Calculated properties

Crystal  Symmetry  Theory  Result
tetragonal Mo5NbTa4  P4/mmm, no. 123  PET-OMat-S (machine-learned potential)  volume of the unit cell 168.6 Å³; number of formula units Z 1
orthorhombic W2Nb4Si3Ge  Immm, no. 71  DFT-r2SCAN  volume of the unit cell 620.0 Å³; number of formula units Z 4; volume per atom 15.50 Å³
monoclinic FeTl2Cl2F2  C2/m, no. 12  r²SCAN+U+rVV10  volume of the unit cell (Z = 2) 301.4 Å³
trigonal VMnP2  P-3m1, no. 164  DFT-PBEsol  volume of the unit cell (Z = 1) 49.66 Å³
MgZn2-type Na2Cs  -  DFT-r2SCAN  volume of the unit cell (Z = 4) 702.1 Å³
orthorhombic GeHfO4  Cmmm, no. 65  SevenNet-0 (machine-learned potential)  volume of the unit cell (12 atoms) 134.4 Å³
Mg2Hg4SeS5  Cm  SOGGA  volume of the unit cell (Z = 2) 593.3 Å³
TiGe  Pnma  PET-MAD-S 1.6 (machine-learned potential)  volume of the unit cell (Z = 4) 128.2 Å³; volume per atom 16.03 Å³
rhombohedral SnTiS2  R-3m, no. 166  r²SCAN+rVV10  volume of the unit cell (hexagonal axes, Z = 3) 250.8 Å³
triclinic Ca2As2O7  P-1, no. 2  DFT-r2SCAN  volume of the unit cell (Z = 4) 592.7 Å³; volume per atom 13.47 Å³
Pa3Sb4  I-43d  DFT-PBEsol  volume of the unit cell 734.9 Å³; number of atoms in the cell 28; volume per atom 26.25 Å³
trigonal ScTl2Li2CsF8  P-3m1, no. 164  DFT-r2SCAN  volume of the unit cell 232.0 Å³; number of formula units Z 1
In2TeSe2  I41md  r²SCAN+rVV10  volume of the unit cell (Z = 4) 678.0 Å³; volume per atom 33.90 Å³
C15 HfV2  Fd-3m  DFT-r2SCAN  volume of the unit cell 387.5 Å³; number of formula units Z 8
rhombohedral Zn3BeSe4  R3m, no. 160  HISS+SOC  volume of the unit cell (hexagonal axes, Z = 3) 510.7 Å³
tetragonal CuLiTe  P4/nmm, no. 129  r²SCAN+rVV10  volume of the unit cell 112.6 Å³; number of atoms in the cell 6